## interface of Si<sub>1−x</sub>Ge<sub>x</sub> (x = 0.53125) with Si<sub>1−x</sub>Ge<sub>x</sub> (x = 0.71875) (substrate: Ge(001))
HSE06 + SOC results
conduction band offset of Si<sub>0.28125</sub>Ge<sub>0.71875</sub> with respect to Si<sub>0.46875</sub>Ge<sub>0.53125</sub>: 0.194 eV
valence band offset of Si<sub>0.46875</sub>Ge<sub>0.53125</sub> with respect to Si<sub>0.28125</sub>Ge<sub>0.71875</sub>: -0.101 eV
calculated energy gap of Si<sub>0.46875</sub>Ge<sub>0.53125</sub>: 0.681 eV
calculated energy gap of Si<sub>0.28125</sub>Ge<sub>0.71875</sub>: 0.774 eV

## interface of In<sub>0.25</sub>Al<sub>0.625</sub>Ga<sub>0.125</sub>As with In<sub>x</sub>Ga<sub>1−x</sub>As (x = 0.5625) (substrate: InP(001))
HSE06 + SOC results
conduction band offset of In<sub>0.5625</sub>Ga<sub>0.4375</sub>As with respect to In<sub>0.25</sub>Al<sub>0.625</sub>Ga<sub>0.125</sub>As: -0.712 eV
valence band offset of In<sub>0.25</sub>Al<sub>0.625</sub>Ga<sub>0.125</sub>As with respect to In<sub>0.5625</sub>Ga<sub>0.4375</sub>As: -0.264 eV
calculated energy gap of In<sub>0.25</sub>Al<sub>0.625</sub>Ga<sub>0.125</sub>As: 1.577 eV
calculated energy gap of In<sub>0.5625</sub>Ga<sub>0.4375</sub>As: 0.601 eV

## CdSe/ZnTe on Zn0.5Cd0.5Te(001)
HSE06 + SOC results
conduction band offset of ZnTe with respect to CdSe: 1.15 eV
valence band offset of CdSe with respect to ZnTe: -0.685 eV
calculated energy gap of CdSe: 1.25 eV
calculated energy gap of ZnTe: 1.71 eV
observed: the interface of ZnTe with CdSe: conduction band offset = 1.35 eV (ZnTe's edge is the higher, film), valence band offset = 0.7 eV (ZnTe's edge is the higher, derived from conduction offset and gaps)

## interface of CdS<sub>1−x</sub>Te<sub>x</sub> (x = 0.25) with CdS<sub>1−x</sub>Se<sub>x</sub> (x = 0.375) (substrate: CdS<sub>0.625</sub>Se<sub>0.375</sub>(001))
HSE06 + SOC results
conduction band offset of CdS<sub>0.625</sub>Se<sub>0.375</sub> with respect to CdS<sub>0.75</sub>Te<sub>0.25</sub>: -0.076 eV
valence band offset of CdS<sub>0.75</sub>Te<sub>0.25</sub> with respect to CdS<sub>0.625</sub>Se<sub>0.375</sub>: 0.432 eV
calculated energy gap of CdS<sub>0.75</sub>Te<sub>0.25</sub>: 1.403 eV
calculated energy gap of CdS<sub>0.625</sub>Se<sub>0.375</sub>: 1.760 eV

## interface of In<sub>0.5</sub>Al<sub>0.0625</sub>Ga<sub>0.4375</sub>As<sub>0.625</sub>P<sub>0.375</sub> with ZnSe (substrate: Ge(110))
HSE06 + SOC results
remark: this method failed a lab check: barrier for electrons
conduction band offset of ZnSe with respect to In<sub>0.5</sub>Al<sub>0.0625</sub>Ga<sub>0.4375</sub>As<sub>0.625</sub>P<sub>0.375</sub>: 0.130 eV

## Ge0.875Sn0.125/Si0.34375Ge0.5625Sn0.09375 on Ge0.9Sn0.1(001)
HSE06 + SOC results
conduction band offset of Si<sub>0.34375</sub>Ge<sub>0.5625</sub>Sn<sub>0.09375</sub> with respect to Ge<sub>0.875</sub>Sn<sub>0.125</sub>: 0.127 eV
valence band offset of Ge<sub>0.875</sub>Sn<sub>0.125</sub> with respect to Si<sub>0.34375</sub>Ge<sub>0.5625</sub>Sn<sub>0.09375</sub>: 0.234 eV
calculated energy gap of Ge<sub>0.875</sub>Sn<sub>0.125</sub>: 0.280 eV
calculated energy gap of Si<sub>0.34375</sub>Ge<sub>0.5625</sub>Sn<sub>0.09375</sub>: 0.641 eV

## interface of β-Ga<sub>2</sub>O<sub>3</sub> with β-AlIn<sub>x</sub>Ga<sub>1−x</sub>O<sub>3</sub> (x = 0.25) (substrate: β-Ga<sub>2</sub>O<sub>3</sub>(001))
a dielectric-dependent hybrid + SOC results
conduction band offset of β-AlIn<sub>0.25</sub>Ga<sub>0.75</sub>O<sub>3</sub> with respect to β-Ga<sub>2</sub>O<sub>3</sub>: 0.528 eV
calculated energy gap of β-Ga<sub>2</sub>O<sub>3</sub>: 5.041 eV
calculated energy gap of β-AlIn<sub>0.25</sub>Ga<sub>0.75</sub>O<sub>3</sub>: 5.706 eV

## interface of In<sub>0.375</sub>Al<sub>0.625</sub>As<sub>0.375</sub>P<sub>0.625</sub> with AlAs<sub>1−x</sub>P<sub>x</sub> (x = 0.5) (substrate: GaAs(110))
HSE06 + SOC results
conduction band offset of AlAs<sub>0.5</sub>P<sub>0.5</sub> with respect to In<sub>0.375</sub>Al<sub>0.625</sub>As<sub>0.375</sub>P<sub>0.625</sub>: -0.152 eV
valence band offset of In<sub>0.375</sub>Al<sub>0.625</sub>As<sub>0.375</sub>P<sub>0.625</sub> with respect to AlAs<sub>0.5</sub>P<sub>0.5</sub>: 0.172 eV
calculated energy gap of In<sub>0.375</sub>Al<sub>0.625</sub>As<sub>0.375</sub>P<sub>0.625</sub>: 1.98 eV
calculated energy gap of AlAs<sub>0.5</sub>P<sub>0.5</sub>: 2.00 eV